{"compound": "Ni2ScO3", "space_group": "P21/m", "system": "double counting: following, bands: r2scan, kelvin: 600", "method": "r2SCAN+DMFT at 600 K, paramagnetic", "gap of the paramagnet by DMFT [eV]": 0.0, "paramagnet's largest lasting local moment along one axis by DMFT [μB]": 1.88, "largest instantaneous local moment along one axis by DMFT [μB]": 1.92}